RbO₃ (rubidium ozonide) (P2₁/c, no. 14); PET-MAD-S 1.6 (machine-learned potential); conventional cell volume (Z = 4): 278.6 Å³
Ti₂TaFe₄Ru₂Ge₃ (I4/mmm, no. 139); r²SCAN; conventional cell volume: 310.1 Å³; number of atoms in the cell: 24